First-principles data

Formula; Symmetry; Case; Functional; Remark; Cleavage energy Ecl [J/m2]
ordered MoSe1.5Te0.5; Pmc2_1; two-dimensional structure, 1 layer; PBE+D3(BJ); -; 0.56
Bi3SbTe6; Cm; two-dimensional structure, 1 layer; PBE+D3(BJ); -; 0.45
LiOH; P4/nmm; two-dimensional structure, 3 layers; rev-vdW-DF2; -; 0.26
ordered SiAs0.5P0.5; Cm; two-dimensional structure, 1 layer; PBE+D3(BJ); doubtful; 0.40
SnGeSe2; Pmc21; sheet, 1 layer; rev-vdW-DF2; doubtful; 0.51
SnCuS2; P4mm; two-dimensional structure, 3 layers; rev-vdW-DF2; doubtful; 0.61
ZrSSe; C2/m; sheet, 1 layer; PET-OMAD-S+D3(BJ) (machine-learned potential); -; 0.71
SbGaSe2Te; Cm; two-dimensional structure, 1 layer; r2SCAN+D3(BJ); -; 0.33
WMo2S4Se2; Cm; two-dimensional structure, 1 layer; PBE+D3(BJ); -; 0.54
BiSb3Te6; Cm; two-dimensional structure, 2 layers; SevenNet-0+D3(BJ) (machine-learned potential); -; 0.43
InGaSeTe; P3m1; sheet, 1 layer; PBE+D3(BJ); -; 0.43
CdI2-type GeI2; P-3m1; sheet, 1 layer; DFT-LDA; -; 0.15